Computed values

DFT-r2SCAN gives Sr₂Ag₄SnGe₃ (P-4m2, tetragonal) a volume of the conventional unit cell of 226.4 Å³ and a number of formula units Z of 1. r2SCAN+rVV10 gives PdGaF₇ (P-1, triclinic) a volume of the conventional unit cell (Z = 4) of 414.7 Å³. PET-MAD-S 1.6 (machine-learned potential) predicts that ordered In₀.₂₅Ga₀.₇₅P (P3m1, trigonal) has a volume of the conventional unit cell (8 atoms) of 172.6 Å³. WC predicts that YAlPAs (P3m1) has a volume of the conventional unit cell (8 atoms) of 212.8 Å³ and a volume per atom of 26.60 Å³. DFT-HSE06 gives Ca4GeS5 (I4) a volume of the conventional unit cell of 457.4 Å³ and a number of formula units Z of 2. rev-vdW-DF2 gives In₄Al₂NP₅ (Pm, monoclinic) a volume of the conventional unit cell (12 atoms) of 270.6 Å³. r2SCAN+rVV10 gives antiperovskite Sr3SnO (Pm-3m) a volume of the conventional unit cell of 134.3 Å³, a number of formula units Z of 1 and a volume per atom of 26.87 Å³. MACE-MPA-0 (machine-learned potential) predicts that Y₃Sc₂InN₆ (Cm, monoclinic) has a volume of the conventional unit cell (Z = 2) of 320.9 Å³ and a volume per atom of 13.37 Å³. HISS predicts that Zn3Y2Mn (P4/mmm) (remark: doubtful) has a volume of the conventional unit cell of 124.1 Å³ and a number of formula units Z of 1. DFT-PBEsol gives wurtzite BN a volume of the conventional unit cell of 23.54 Å³ and a number of formula units Z of 2. DFT-r2SCAN gives CuNiP (P4/nmm) a volume of the conventional unit cell (Z = 2) of 72.12 Å³ and a volume per atom of 12.02 Å³. DFT-HSE06 gives La₂MnCoSi₆ (Amm2, orthorhombic) a volume of the conventional unit cell (20 atoms) of 336.7 Å³. DFT-PBE predicts that WP2 (Pa-3) has a volume of the conventional unit cell of 208.8 Å³, a number of atoms in the cell of 12 and a volume per atom of 17.40 Å³. DFT-r2SCAN gives CaNi₂Si₂ (P4/nmm, tetragonal) a volume of the conventional unit cell of 149.3 Å³ and a number of atoms in the cell of 10. DFT-PBE predicts that delafossite PrCuO₂ has a volume of the conventional unit cell (hexagonal axes) of 208.2 Å³ and a number of formula units Z of 3. PET-OMat-S (machine-learned potential) predicts that Ti₂Al (P6₃/mmc, hexagonal) has a volume of the conventional unit cell of 98.90 Å³ and a number of atoms in the cell of 6.